Computed values

formula, symmetry, system, theory, remark, result
orthorhombic CdSr2As2, Cmc21, holes in the valence band, HSE06 + SOC, -, "highest power factor over relaxation time (with a coefficient of at least 100 microvolt per K, 300 K) 4.3 ×10¹⁰ W/(m K² s)"
ZnBeTe2, P-4m2, electrons, HSE06 + SOC, -, "highest power factor over relaxation time (with a coefficient of at least 100 microvolt per K, 300 K) 2.3 ×10¹⁰ W/(m K² s); highest power factor over relaxation time (with a coefficient of at least 100 microvolt per K, 600 K) 47 ×10¹⁰ W/(m K² s)"
orthorhombic TaSbO4, Pnna, n-type conduction, r2SCAN + SOC, -, highest power factor over relaxation time (300 K) 17 ×10¹⁰ W/(m K² s); highest power factor over relaxation time (600 K) 35 ×10¹⁰ W/(m K² s); highest power factor over relaxation time (900 K) 47 ×10¹⁰ W/(m K² s)
tetragonal CuAg2PS4, I-4, n-type conduction, r2SCAN + SOC, -, highest power factor over relaxation time (300 K) 6.5 ×10¹⁰ W/(m K² s); highest power factor over relaxation time (600 K) 22 ×10¹⁰ W/(m K² s); highest power factor over relaxation time (900 K) 36 ×10¹⁰ W/(m K² s)
rhombohedral Lu4Sr3O9, R3, holes in the valence band, r2SCAN + SOC, "The holes are so heavy that they may hop rather than move in bands, which the calculation assumes", highest power factor over relaxation time (300 K) 7.4 ×10¹⁰ W/(m K² s); highest power factor over relaxation time (600 K) 8.3 ×10¹⁰ W/(m K² s); highest power factor over relaxation time (900 K) 7.8 ×10¹⁰ W/(m K² s)
monoclinic ordered Ba0.2Sr0.8O, C2/m, n-type conduction, r2SCAN + SOC, -, highest power factor over relaxation time (300 K) 10 ×10¹⁰ W/(m K² s); highest power factor over relaxation time (600 K) 30 ×10¹⁰ W/(m K² s); highest power factor over relaxation time (900 K) 53 ×10¹⁰ W/(m K² s)
triclinic Sr2BaSi3O9, P-1, n-type conduction, HSE06 + SOC, -, highest power factor over relaxation time (300 K) 2.8 ×10¹⁰ W/(m K² s); highest power factor over relaxation time (600 K) 7.6 ×10¹⁰ W/(m K² s); highest power factor over relaxation time (900 K) 13 ×10¹⁰ W/(m K² s)
tetragonal ZnCuAgGeTe4, I-4, n-type conduction, r2SCAN + SOC, "The undoped crystal's own electrons and holes change the coefficient by 10 μV/K or more up to 10²⁰ per cm³ at 300 K, up to 10²⁰ at 600 K and up to 10²⁰ at 900 K, and the second set's often at heavier doping and lower temperature too. Those values hang on the overlap, and on giving electrons and holes the same relaxation time. r2SCAN can close a real gap. HSE06 gives these bands a gap of 0.19 eV", highest power factor over relaxation time (300 K) 2.8 ×10¹⁰ W/(m K² s); highest power factor over relaxation time (600 K) 11 ×10¹⁰ W/(m K² s); highest power factor over relaxation time (900 K) 20 ×10¹⁰ W/(m K² s)
rock salt gallium mononitride, Fm-3m, holes in the valence band, HSE06 + SOC, -, highest power factor over relaxation time (300 K) 95 ×10¹⁰ W/(m K² s); highest power factor over relaxation time (600 K) 230 ×10¹⁰ W/(m K² s); highest power factor over relaxation time (900 K) 320 ×10¹⁰ W/(m K² s)
antiperovskite Sr3SbN, Pm-3m, holes, r2SCAN + SOC, "The undoped crystal's own electrons and holes change the coefficient by 10 μV/K or more up to 10¹⁸ per cm³ at 600 K and up to 10¹⁹ at 900 K, and the second set's often at heavier doping and lower temperature too. Those values, of which some even have their sign reversed, hang on the gap, and on giving electrons and holes the same relaxation time. r2SCAN usually makes a gap too narrow. HSE06 gives these bands a gap of 0.86 eV", highest power factor over relaxation time (300 K) 5.7 ×10¹⁰ W/(m K² s); highest power factor over relaxation time (600 K) 20 ×10¹⁰ W/(m K² s); highest power factor over relaxation time (900 K) 42 ×10¹⁰ W/(m K² s)
Y3Ga5TiO14, P321, holes, HSE06 + SOC, -, highest power factor over relaxation time (300 K) 9.2 ×10¹⁰ W/(m K² s); highest power factor over relaxation time (600 K) 15 ×10¹⁰ W/(m K² s); highest power factor over relaxation time (900 K) 19 ×10¹⁰ W/(m K² s)
tetragonal lithium hexafluorostannate, P42/mnm, n-type conduction, r2SCAN + SOC, -, highest power factor over relaxation time (600 K) 9.9 ×10¹⁰ W/(m K² s); highest power factor over relaxation time (900 K) 17 ×10¹⁰ W/(m K² s)